Computed values

triclinic C$_5$H$_{12}$Cl$_2$N$_4$OZn (space group #2), at 3 gigapascals | HSE06+D3(BJ) (remark: doubtful) | harmonic average of the effective mass of holes over crystal directions: 4.098 m_e
LuInB2O6 (space group R-3) | OFR2 | harmonic average of the effective mass of holes over crystal directions: 1.512 m_e